[DFT-r2SCAN] Zr₂In₉ (space group P3̄m1, No. 164): unscreened Drude plasma frequency ħω_p = 4.51 eV, position of the lowest plasmon resonance = 12.29 eV, plasmonic quality factor −ε_1/ε_2 at 633 nm = 0.23, total solar absorptance of an opaque surface = 35 %, visible light transmittance of a 10 nm film = 15 %, hyperbolic bandwidth = 0.00 eV
[DFT-r2SCAN] La₂MgGa (space group P4/mmm, No. 123): electric field gradient V_zz at La = 6.43 ×10²¹ V/m², EFG asymmetry parameter η at the La site = 0.37, magnitude of e²qQ/h at the La site = 32.0 MHz, maximum lanthanum nuclear quadrupole resonance (NQR) frequency = 6.76 MHz, electric field gradient V_zz at Mg = -0.41 ×10²¹ V/m², EFG asymmetry parameter η at the Mg site = 0.00
[r2SCAN+rVV10] ZnVOF₅ (110) surface (space group I4mm, No. 107): surface IE (semilocal DFT) = 9.14 eV, surface electron affinity χ from a semilocal functional = 6.48 eV
[DFT-HSE06] LuWO₄ (space group Cmmm, No. 65): volume per atom = 12.6 Å³/atom